## junction between InP and In0.4375Al0.3125Ga0.25As (substrate: InP(001))
HSE06 + spin-orbit coupling results
CBM of In0.4375Al0.3125Ga0.25As relative to InP: 0.019 eV
VBM of InP relative to In0.4375Al0.3125Ga0.25As: -0.310 eV
computed band gap of InP: 1.384 eV
computed band gap of In0.4375Al0.3125Ga0.25As: 1.094 eV

## junction between Si1−xGex (x = 0.21875) and Si1−xGex (x = 0.84375) (substrate: Si0.75Ge0.25(001))
HSE06 + spin-orbit coupling results
CBM of Si0.15625Ge0.84375 relative to Si0.78125Ge0.21875: 0.292 eV
VBM of Si0.78125Ge0.21875 relative to Si0.15625Ge0.84375: -0.643 eV
computed band gap of Si0.78125Ge0.21875: 1.02 eV
computed band gap of Si0.15625Ge0.84375: 0.673 eV

## junction between In0.1875Al0.0625Ga0.75Sb and AlSb (substrate: GaSb(001))
HSE06 + spin-orbit coupling results
CBM of AlSb relative to In0.1875Al0.0625Ga0.75Sb: 0.462 eV
VBM of In0.1875Al0.0625Ga0.75Sb relative to AlSb: 0.480 eV
computed band gap of In0.1875Al0.0625Ga0.75Sb: 0.514 eV
computed band gap of AlSb: 1.456 eV

## GaAs/AlP on GaAs0.0625P0.9375(001)
HSE06 + spin-orbit coupling results
CBM of AlP relative to GaAs: -0.590 eV
VBM of GaAs relative to AlP: 1.34 eV
computed band gap of GaAs: 1.48 eV
computed band gap of AlP: 2.23 eV

## junction between ZnxCd1−xSe (x = 0.4375) and Hg0.5Zn0.5S0.5Se0.5 (substrate: InP(001))
HSE06 + spin-orbit coupling results
CBM of Hg0.5Zn0.5S0.5Se0.5 relative to Zn0.4375Cd0.5625Se: -0.506 eV
VBM of Zn0.4375Cd0.5625Se relative to Hg0.5Zn0.5S0.5Se0.5: -0.098 eV
computed band gap of Zn0.4375Cd0.5625Se: 1.684 eV
computed band gap of Hg0.5Zn0.5S0.5Se0.5: 1.080 eV

## junction between In0.5Ga0.5As0.5625Sb0.4375 and InAs (substrate: InAs(110))
HSE06 + spin-orbit coupling results
CBM of InAs relative to In0.5Ga0.5As0.5625Sb0.4375: -0.290 eV
VBM of In0.5Ga0.5As0.5625Sb0.4375 relative to InAs: 0.336 eV
computed band gap of In0.5Ga0.5As0.5625Sb0.4375: 0.254 eV
computed band gap of InAs: 0.300 eV

## junction between InxGa1−xAs (x = 0.125) and In0.0625Al0.9375As0.75Sb0.25 (substrate: GaAs(001))
HSE06 + spin-orbit coupling results
CBM of In0.0625Al0.9375As0.75Sb0.25 relative to In0.125Ga0.875As: 0.214 eV
VBM of In0.125Ga0.875As relative to In0.0625Al0.9375As0.75Sb0.25: 0.0726 eV
computed band gap of In0.125Ga0.875As: 1.09 eV
computed band gap of In0.0625Al0.9375As0.75Sb0.25: 1.38 eV

## Al0.5Ga0.5Sb/Al0.1875Ga0.8125Sb on GaSb(001)
HSE06 + spin-orbit coupling results
CBM of Al0.1875Ga0.8125Sb relative to Al0.5Ga0.5Sb: -0.246 eV
VBM of Al0.5Ga0.5Sb relative to Al0.1875Ga0.8125Sb: -0.138 eV
computed band gap of Al0.5Ga0.5Sb: 1.184 eV
computed band gap of Al0.1875Ga0.8125Sb: 0.800 eV